At the r2SCAN level, Cu2Mg2O3 in Pmn21, orthorhombic shows a formation enthalpy of -1.86 eV per atom.
At the r2SCAN level, Ba6Zn2In in Immm shows a formation enthalpy of -0.22 eV per atom.
According to LDA, β-PtO2 (remark: doubtful: it includes the strain energy of another functional's geometry) has a formation enthalpy of -0.89 eV per atom. Measurements on PtO2 (phase not stated) find a formation enthalpy of -133.3 kJ/mol.
According to r²SCAN+rVV10, Sc(NH3)3Cl3 in P-1, triclinic has a formation enthalpy of -1.00 eV per atom.
At the r2SCAN level, Pd4Pt4In in I4/mmm, tetragonal shows a formation enthalpy of -0.24 eV per atom.
At the r2SCAN level, KYb(NH2)4 in C2/c, monoclinic shows a formation enthalpy of -0.56 eV per atom.
At the r2SCAN level, Hf4AlC2Te in P-6m2, hexagonal shows a formation enthalpy of -0.81 eV per atom.
According to r²SCAN+rVV10, TaSe2 in Pm, monoclinic has a formation enthalpy of -0.94 eV per atom.
According to AM05, Mg3RuPd2InPb2 in Amm2, orthorhombic (remark: doubtful: it includes the strain energy of another functional's geometry) has a formation enthalpy of -0.23 eV per atom.
At the PET-OMat-S (machine-learned potential) level, CoSn8 in P-62m, hexagonal shows a formation enthalpy of 0.00 eV per atom.
At the optB86b-vdW level, Ag2HgGeS2Te2 in C2, monoclinic (remark: doubtful: it includes the strain energy of another functional's geometry) shows a formation enthalpy of -0.14 eV per atom.
According to PET-OMAD-S (machine-learned potential), PdRu6 in R-3m, rhombohedral has a formation enthalpy of 0.13 eV per atom.
According to HSE06, SrB2C8 in Pnna has a formation enthalpy of -0.14 eV per atom.
According to LDA, ZrAsS in Immm, orthorhombic (remark: doubtful: it includes the strain energy of another functional's geometry) has a formation enthalpy of -1.37 eV per atom.
At the r²SCAN+rVV10 level, Tl3AcSb2Te6 in C2/m, monoclinic shows a formation enthalpy of -0.58 eV per atom.
At the r2SCAN level, LaY2GaC in P4/mmm, tetragonal shows a formation enthalpy of -0.48 eV per atom.
According to r2SCAN, Ca2Pd2In in C2/c, monoclinic has a formation enthalpy of -0.77 eV per atom.
According to LDA, Al4TeSeS2 in Cm, monoclinic has a formation enthalpy of -0.69 eV per atom.
According to rVV10, ordered TiS1.5Te0.5 in Pmn21, orthorhombic has a formation enthalpy of -1.25 eV per atom.
At the r²SCAN+U level, CoRuO4 in P21/c shows a formation enthalpy of -1.15 eV per atom.
At the r²SCAN+U level, FeScF6 in R-3, rhombohedral shows a formation enthalpy of -3.45 eV per atom.
According to MACE-MPA-0 (machine-learned potential), HfRuCuSi2 in I-4m2, tetragonal has a formation enthalpy of -0.56 eV per atom.
According to PBEsol, KLiZnS2 in I-4m2, tetragonal has a formation enthalpy of -1.15 eV per atom.
According to r2SCAN, RbNaCaLu4O8 in Cmc21, orthorhombic has a formation enthalpy of -3.25 eV per atom.
According to r2SCAN, SrAu5Zn in I-4m2, tetragonal has a formation enthalpy of -0.45 eV per atom.
At the TM level, Ti6Ga2Se in Fm-3m shows a formation enthalpy of -0.33 eV per atom.
At the HSE06 level, Pb5SnS6 in C2/m, monoclinic shows a formation enthalpy of -0.51 eV per atom.
At the r2SCAN level, Hf4Nb2C3S3 in C2/c, monoclinic shows a formation enthalpy of -1.31 eV per atom.
At the HSE06 level, BaTeWO6 in P3 shows a formation enthalpy of -2.08 eV per atom.
According to PBEsol, Sb2S5 in Fdd2, orthorhombic has a formation enthalpy of -0.09 eV per atom.
At the r²SCAN+rVV10 level, C13H14Cl2CoN2 in Imm2, orthorhombic shows a formation enthalpy of -0.18 eV per atom.
At the r2SCAN level, CuZn in Pmma (no spin) shows a formation enthalpy of -0.11 eV per atom. In experiments on CuZn (β′, Pm-3m), the formation enthalpy is -23.45 kJ/mol (298 K).